triclinic C17H21N (P-1) was studied in r²SCAN+rVV10, where its hole effective mass at 20° from the b axis equals 5.6 mₑ and its valence-band hole effective mass at an angle of 21° to the reciprocal axis a* equals 9.4 mₑ.
monoclinic Hg2Ag3 (C2/m) was studied in rVV10 (remark: doubtful: it includes the strain energy of another functional's geometry), where its formation energy per atom equals 0.09 eV per atom.
Within r²SCAN+rVV10, monoclinic Na2MnThSe4 (P2/m) is found to have a Mn spin moment magnitude (with SOC) of 4.49 Bohr magnetons.
Ag4Hg3Sn2Se9 (P1) was studied in r²SCAN+rVV10 and r²SCAN (remark: signs depend on the cell's orientation), where its piezoelectric polarisation per unit strain, e11 equals -0.21 C/m2, its piezoelectric polarisation per unit strain, e12 equals -0.02 C/m2, its piezoelectric polarisation per unit strain, e13 equals -0.06 C/m2, its piezoelectric polarisation per unit strain, e14 equals 0.05 C/m2, its piezoelectric polarisation per unit strain, e15 equals 0.16 C/m2 and its piezoelectric polarisation per unit strain, e16 equals 0.11 C/m2.
The (0 0 1) surface plane of tetragonal MgTiZn (P4/nmm) (10.3 Å thick film) was studied in r²SCAN, where its mean nearest-neighbour (NN) spacing equals 2.772 Å, its slab thickness d between the centres of the outermost atoms equals 8.205 Å and its minimum interatomic distance equals 2.755 Å.
orthorhombic SrMg4Ir (Pmma) was studied in r²SCAN, where its shear modulus μ equals 24.1 GPa, its Young modulus equals 60.4 GPa, its Poisson's ratio equals 0.25, its mass per unit volume equals 4.27 g cm⁻³, its bulk modulus of elasticity equals 40.0 GPa and its universal anisotropy index A^U equals 0.43.
P-type transport in orthorhombic GeAsSe (Pnna) was studied in r²SCAN with spin–orbit coupling, where its Seebeck coefficient S at T = 300 K and doping concentration 1e+18 cm⁻³ equals 684 μV K⁻¹, its Seebeck coefficient S at T = 300 K and doping concentration 1e+19 cm⁻³ equals 486 μV K⁻¹, its Seebeck coefficient S at T = 300 K and doping concentration 1e+20 cm⁻³ equals 290 μV K⁻¹ and its Seebeck coefficient S at T = 300 K and doping concentration 1e+21 cm⁻³ equals 106 μV K⁻¹.
Within r²SCAN, chalcopyrite copper gallium sulfide is found to have a largest linear electro-optic coefficient of 2.14 pm/V, a maximum electro-optic figure of merit n³r of 43.4 pm/V and a highest n³r normalized by the relative permittivity in the field direction of 4.47 pm/V.
Within r²SCAN+rVV10, I-42d CuAlS2(110) on Fm-3m BaF2(111), fit 2 is found to have an interfacial work of separation of 0.886 J m-2, a closest atomic contact across the interface of 1.73 Å and an interfacial dipole shift of 2.03 eV.
In2Al3GaAs4P2 (Cm) (at 2 GPa) was studied in PET-OMat-S+D3(BJ) (machine-learned potential) (remark: without LO-TO splitting), where its highest-frequency Γ mode without LO–TO splitting equals 404 cm-1.
Within r²SCAN+rVV10, GdTeCl (P4/nmm) is found to have an occupied Te 5p band centre relative to the VBM of -1.92 eV, a Cl 3p electron count per atom (filled states) of 5.4 and an occupied Cl 3p band centre relative to the VBM of -4.70 eV.
Within SevenNet-l3i5+D3(BJ) (machine-learned potential), γ-GaSe (R3m) (+1% uniaxial strain along [1-100]) is found to have a softest optical mode frequency at q = 0 (negative if unstable) of 46.00 cm-1.
Within r²SCAN, Ta4Co5As5 (I-4) is found to have an energy offset between the first and second valence bands of 0.00 eV.
hexagonal CeMgCu2 (P63/mmc) was studied in r²SCAN, where its shortest Mg–Cu distance equals 2.76 Å and its shortest Ce–Cu distance equals 2.86 Å.
Zr6Sn16TaMoO48 (P-31m) was studied in r²SCAN, where its formation energy per atom equals -2.29 eV per atom.
Within r²SCAN+rVV10, Tl2Hg2Cd4Te7 (Cm) is found to have a formation energy per atom of -0.37 eV per atom.